Calculated properties

According to r2SCAN meta-GGA, Ni$_{3}$B$_{2}$ (C2/c, monoclinic) has a unit cell volume (20 atoms) of 174.6 Å³.
According to HSE06+D3, C$_{24}$H$_{16}$S$_{2}$ (P2$_{1}$/c, monoclinic) has a unit cell volume of 833.9 Å³ and a number of atoms in the cell of 84.
At the SCAN level, YScSn (P4/nmm) shows a unit cell volume (Z = 2) of 156.7 Å³ and a volume per atom of 26.11 Å³.
According to GGA-PBEsol, AlMoNbTi$_{3}$ (I4/mmm, tetragonal) has a unit cell volume (Z = 4) of 386.2 Å³.
At the DFT-LDA level, Ir$_{2}$Si (P6$_{3}$/mmc, hexagonal) shows a unit cell volume of 80.06 Å³ and a number of formula units Z of 2.
According to PET-OMAD-S (machine-learned potential), TiZnCu (P6/mmm) has a unit cell volume (12 atoms) of 162.4 Å³ and a volume per atom of 13.53 Å³.
At the PET-OMat-S (machine-learned potential) level, HgCuGe$_{2}$P$_{3}$As (P1, triclinic) shows a unit cell volume (Z = 1) of 173.9 Å³.
According to GGA-PBEsol, CuPtNb$_{6}$ (Pm$\bar{3}$, cubic) has a unit cell volume (Z = 1) of 132.6 Å³.